Compound & Symmetry & Method & Result \\
\hline
Ru6CoAl & Pm-3 & GGA-PBEsol & cell volume V (Z = 1) 107.0 Å³ \\
tetragonal Ti2Ru3Al & P4/mmm, no. 123 & SevenNet-l3i5 (machine-learned potential) & cell volume V (Z = 1) 85.95 Å³ \\
tetragonal Hf3CN2 & I4/mmm, no. 139 & GGA-PBE & cell volume V (12 atoms) 143.6 Å³ \\
tetragonal ordered HgS0.8Se0.2 & I-4m2, no. 119 & Stillinger-Weber (force field) & cell volume V 513.9 Å³; number of atoms in the cell 20 \\
tetragonal Ta2Ni9Zn & P4/mmm, no. 123 & r²SCAN & cell volume V 139.9 Å³; number of formula units Z 1 \\
Ba2LaNbO6 & C2/m & SevenNet-0+D3(BJ) (machine-learned potential) & cell volume V 327.2 Å³; number of formula units Z 2; volume per atom 16.36 Å³ \\
orthorhombic AlSn3Cu2 & Fmm2, no. 42 & BEEF-vdW & cell volume V (Z = 4) 486.1 Å³ \\
orthorhombic SrAlO(BO3) & Pccn, no. 56 & r²SCAN & cell volume V (56 atoms) 735.3 Å³ \\
tetragonal ZrHf2N & P4/nmm, no. 129 & PET-OMat-S (machine-learned potential) & cell volume V (8 atoms) 139.5 Å³ \\
trigonal AgGeIO6 & P312, no. 149 & r²SCAN+rVV10 & cell volume V (Z = 1) 113.5 Å³; volume per atom 12.61 Å³ \\
tetragonal Ti4Rh3Zn & P4/mmm, no. 123 & r²SCAN & cell volume V (Z = 1) 119.8 Å³; volume per atom 14.97 Å³ \\
trigonal MgSiP2 & P3m1, no. 156 & PET-OMat-S (machine-learned potential) & cell volume V (4 atoms) 86.48 Å³; volume per atom 21.62 Å³ \\
orthorhombic ScNiB4 & Cmmm, no. 65 & GGA-PBE & cell volume V (24 atoms) 211.2 Å³ \\
PbSi3C4 & P-43m & GGA-PBEsol & cell volume V (Z = 1) 95.63 Å³ \\
tetragonal SrMo2SiGeC & P4mm, no. 99 & MACE-MPA-0 (machine-learned potential) & cell volume V (6 atoms) 102.2 Å³; volume per atom 17.04 Å³ \\
monoclinic CeAg3Br2Cl6 & C2/m, no. 12 & r²SCAN+rVV10 & cell volume V (Z = 2) 619.0 Å³ \\